First-principles data

NbW (space group Cmme) was studied in PBEsol+DMFT, where its Sommerfeld constant equals 3.060 mJ/(mol K²).
The (001) surface of LaCoC (space group P21/c) (11.1 Å film) was studied in PBEsol+DMFT, where its Sommerfeld constant equals 5.898 mJ/(mol K²).
tetragonal zirconium monotelluride (ZrTe) (space group P4/nmm) was studied in DFT (PBEsol), where its lowest q = 0 optical phonon frequency ν_opt (minus sign if imaginary) equals 65.69 1/cm, its directionally averaged linear coefficient of thermal expansion (CTE) at room temperature equals 11.25 10⁻⁶/K, its α_⊥c(300 K) equals 9.010 10⁻⁶/K, its heat-capacity-weighted average of the mode Grüneisen parameters at room temperature equals 1.057, its constant-pressure heat capacity at room temperature equals 48.32 J/(mol K) and its absolute entropy at 298.15 K equals 74.30 J/(mol K).
trigonal CsV(SO4)2 (space group P-3) was studied in r²SCAN+U, where its phonon entropy S_ph(50 K) equals 29 J/(mol K), its phonon entropy S_ph(100 K) equals 78 J/(mol K), its phonon entropy S_ph(200 K) equals 164 J/(mol K), its phonon entropy S_ph(298 K) equals 234 J/(mol K), its phonon entropy S_ph(600 K) equals 395 J/(mol K) and its phonon entropy S_ph(1000 K) equals 533 J/(mol K).
tetragonal Co2PdGe2 (space group P4/mbm) was studied in r2SCAN meta-GGA, where its E_hull equals 141 meV atom⁻¹, its cohesive energy equals 4.34 eV atom⁻¹, its N(E_F) equals 0.48 per eV per atom, its unrenormalized Sommerfeld coefficient γ_0 equals 5.70 mJ/(mol K²) and its crystallographic density D_x equals 9.63 g/cm^3.
Within PET-OMAD-S (machine-learned potential), monoclinic GaAlAs2 (space group P2/m) is found to have a lowest q = 0 optical phonon frequency ν_opt (minus sign if imaginary) of 37.07 1/cm, a directionally averaged linear coefficient of thermal expansion (CTE) at room temperature of 5.165 10⁻⁶/K, a heat-capacity-weighted average of the mode Grüneisen parameters at room temperature of 0.568, a constant-pressure heat capacity at room temperature of 91.92 J/(mol K) and an absolute entropy at 298.15 K of 128.36 J/(mol K).
Within r2SCAN meta-GGA, Pt5AuZn4 (space group P4/mmm) is found to have an E_hull of 12 meV atom⁻¹, a cohesive energy of 4.27 eV atom⁻¹, a N(E_F) of 0.26 per eV per atom, an unrenormalized Sommerfeld coefficient γ_0 of 6.2 mJ/(mol K²), a crystallographic density D_x of 16.33 g/cm^3 and an E_form (SOC) of -0.473 eV atom⁻¹.
tetragonal Ca2RhAgN (space group P4/mmm) was studied in PBEsol+DMFT, where its Sommerfeld constant equals 4.850 mJ/(mol K²).
hexagonal Li2IrSi3 (space group P6_3/mmc) was studied in PBEsol + spin-orbit coupling, where its superconducting gap Δ equals 0.26 meV, its superconducting gap spread equals 44 %, its London length λ_L equals 61 nm, its coherence length equals 290 nm, its γ (with electron-phonon mass enhancement) equals 5.9 mJ/(K² mol of formula units) and its N(E_F) for both spins equals 0.28 per eV per atom. When Li2IrSi3 (trigonal, P31c) is measured, the Sommerfeld coefficient is 5.298 mJ/(mol K²) (specific heat).
rhombohedral GaAlBi2 (space group R3m) was studied in r²SCAN+rVV10, where its phonon entropy S_ph(50 K) equals 34.4 J/(mol K), its phonon entropy S_ph(100 K) equals 73.2 J/(mol K), its phonon entropy S_ph(200 K) equals 128.4 J/(mol K), its phonon entropy S_ph(298 K) equals 165.2 J/(mol K), its phonon entropy S_ph(600 K) equals 232.8 J/(mol K) and its phonon entropy S_ph(1000 K) equals 283.2 J/(mol K).
GdPdSn (space group Pnma) was studied in r2SCAN meta-GGA, where its E_hull equals 0.0 meV atom⁻¹, its cohesive energy equals 4.73 eV atom⁻¹, its N(E_F) equals 0.50 per eV per atom, its unrenormalized Sommerfeld coefficient γ_0 equals 3.57 mJ/(mol K²), its crystallographic density D_x equals 9.42 g/cm^3 and its E_form (SOC) equals -0.938 eV atom⁻¹.
rhombohedral Sc4MgIr2Ga (space group R-3m) was studied in r2SCAN meta-GGA, where its E_hull equals 49 meV atom⁻¹, its cohesive energy equals 5.11 eV atom⁻¹, its N(E_F) equals 0.53 per eV per atom, its unrenormalized Sommerfeld coefficient γ_0 equals 10.00 mJ/(mol K²), its crystallographic density D_x equals 7.58 g/cm^3 and its E_form (SOC) equals -0.747 eV atom⁻¹.
hexagonal LaCu2Al3 (space group P6/mmm) was studied in r2SCAN meta-GGA, where its E_hull equals 0.0 meV atom⁻¹, its cohesive energy equals 4.23 eV atom⁻¹, its N(E_F) equals 0.30 per eV per atom, its unrenormalized Sommerfeld coefficient γ_0 equals 4.26 mJ/(mol K²) and its crystallographic density D_x equals 5.45 g/cm^3.
Within r2SCAN meta-GGA, cubic TiNbFe4 (space group F-43m) is found to have an E_hull of 15 meV atom⁻¹, a cohesive energy of 5.07 eV atom⁻¹, a N(E_F) of 0.82 per eV per atom, an unrenormalized Sommerfeld coefficient γ_0 of 11.64 mJ/(mol K²) and a crystallographic density D_x of 7.52 g/cm^3.
Within r²SCAN+rVV10, harmonic, at constant volume, Ag4HgGe2S7 (space group Cc) is found to have a lattice specific heat at 298 K in the harmonic approximation (r2SCAN) of 321 J/(mol K).
tetragonal NaInTe2 (space group I4/mcm) was studied in r²SCAN+rVV10, where its phonon entropy S_ph(50 K) equals 41.2 J/(mol K), its phonon entropy S_ph(100 K) equals 90.8 J/(mol K), its phonon entropy S_ph(200 K) equals 153.6 J/(mol K), its phonon entropy S_ph(298 K) equals 192.0 J/(mol K), its phonon entropy S_ph(600 K) equals 261.2 J/(mol K) and its phonon entropy S_ph(1000 K) equals 311.6 J/(mol K).
amorphous Al-Hf-O-N (cation ratio Al:Hf = 57:43, N/(N+O) = 0.05) was studied in r²SCAN+rVV10 (remark: a learned potential made the glass), where its vibrational entropy at 300 K equals 1.96 k_B per atom and its zero-point energy (ZPE) equals 80.2 meV atom⁻¹.
orthorhombic Y2Cu3Al (space group Fmmm) was studied in r2SCAN meta-GGA, where its E_hull equals 75 meV atom⁻¹, its cohesive energy equals 4.21 eV atom⁻¹, its N(E_F) equals 0.68 per eV per atom, its unrenormalized Sommerfeld coefficient γ_0 equals 9.54 mJ/(mol K²) and its crystallographic density D_x equals 5.70 g/cm^3.
half-Heusler ZrPdGe was studied in DFT (PBEsol), where its lowest q = 0 optical phonon frequency ν_opt (minus sign if imaginary) equals 188.2 1/cm, its directionally averaged linear coefficient of thermal expansion (CTE) at room temperature equals 7.600 10⁻⁶/K, its heat-capacity-weighted average of the mode Grüneisen parameters at room temperature equals 1.597, its constant-pressure heat capacity at room temperature equals 71.28 J/(mol K) and its absolute entropy at 298.15 K equals 96.15 J/(mol K).
Within r2SCAN meta-GGA, CuSn with Pt on 3 of 10 Cu sites and Zn on 1 of 10 Sn sites is found to have a volume change on formation from the elements of -3.07 %, a ΔH_f of -0.2282 eV/atom and a signed distance to the convex hull of competing phases (negative if stable) of 0.0331 eV/atom.
Yb4As3 (space group I-43d) was studied in r²SCAN+rVV10, where its E_hull equals 0.0 meV atom⁻¹, its cohesive energy equals 4.13 eV atom⁻¹, its N(E_F) equals 2.07 per eV per atom, its unrenormalized Sommerfeld coefficient γ_0 equals 34.23 mJ/(mol K²), its crystallographic density D_x equals 9.26 g/cm^3 and its E_form (SOC) equals -1.549 eV atom⁻¹. In experiments on Yb4As3 (I-43d), the density is 8.977 g/cm³ (anti-Th3P4 type, X-ray diffraction). In experiments on Yb4As3 (trigonal charge-ordered, R3c), the Sommerfeld coefficient is 205.1 mJ/(mol K²) (low-temperature T-linear term, low carrier density).
orthorhombic CuCdGaS3 (space group C222_1) was studied in a learned potential, harmonic, at constant volume, without any electrons' part, on a structure that the potential relaxed and DFT didn't, where its MLIP harmonic C_V(298 K) equals 135.0 J/(mol K).
triclinic BaLa3Ti4O12 (space group P1) was studied in r²SCAN+U, where its phonon entropy S_ph(50 K) equals 32 J/(mol K), its phonon entropy S_ph(100 K) equals 112 J/(mol K), its phonon entropy S_ph(200 K) equals 286 J/(mol K), its phonon entropy S_ph(298 K) equals 434 J/(mol K), its phonon entropy S_ph(600 K) equals 744 J/(mol K) and its phonon entropy S_ph(1000 K) equals 990 J/(mol K).
L12 VRh3 was studied in PBEsol+DMFT, where its Sommerfeld constant equals 6.408 mJ/(mol K²).
rhombohedral La2Rh3Au (space group R-3m) (constrained to the La2Rh3Ni lattice) was studied in PBEsol+DMFT, where its Sommerfeld constant equals 10.044 mJ/(mol K²).
Within PBEsol+DMFT, the (110) surface of Co2NiGa3 (space group P4/mmm) (5.9 Å film) is found to have a Sommerfeld constant of 24.312 mJ/(mol K²).
cubic CaLaAl4 (space group F-43m) was studied in r2SCAN meta-GGA, where its E_hull equals 17 meV atom⁻¹, its cohesive energy equals 3.83 eV atom⁻¹, its N(E_F) equals 0.61 per eV per atom, its unrenormalized Sommerfeld coefficient γ_0 equals 8.64 mJ/(mol K²) and its crystallographic density D_x equals 3.63 g/cm^3.
Within PBEsol+DMFT, cubic Co7In (space group Fm-3m) is found to have a Sommerfeld constant of 149.52 mJ/(mol K²).
orthorhombic La6Zn2In (space group Immm) was studied in r2SCAN meta-GGA, where its E_hull equals 59 meV atom⁻¹, its cohesive energy equals 3.48 eV atom⁻¹, its N(E_F) equals 1.15 per eV per atom, its unrenormalized Sommerfeld coefficient γ_0 equals 24.39 mJ/(mol K²) and its crystallographic density D_x equals 6.27 g/cm^3.
Within r2SCAN meta-GGA, trigonal YCu8Zn3 (space group P3m1) is found to have an E_hull of 99 meV atom⁻¹, a cohesive energy of 3.38 eV atom⁻¹, a N(E_F) of 0.40 per eV per atom, an unrenormalized Sommerfeld coefficient γ_0 of 11.4 mJ/(mol K²) and a crystallographic density D_x of 8.01 g/cm^3.
orthorhombic Ba2La2Se5 (space group Cmce) was studied in r²SCAN+rVV10, where its phonon entropy S_ph(50 K) equals 58.5 J/(mol K), its phonon entropy S_ph(100 K) equals 160.2 J/(mol K), its phonon entropy S_ph(200 K) equals 297.9 J/(mol K), its phonon entropy S_ph(298 K) equals 383.4 J/(mol K), its phonon entropy S_ph(600 K) equals 538.2 J/(mol K) and its phonon entropy S_ph(1000 K) equals 652.5 J/(mol K).
hexagonal SrRh6GeSb3 (space group P-6m2) was studied in r2SCAN meta-GGA, where its E_hull equals 1 meV atom⁻¹, its cohesive energy equals 4.80 eV atom⁻¹, its N(E_F) equals 0.44 per eV per atom, its unrenormalized Sommerfeld coefficient γ_0 equals 11.3 mJ/(mol K²), its crystallographic density D_x equals 9.76 g/cm^3 and its E_form (SOC) equals -0.615 eV atom⁻¹.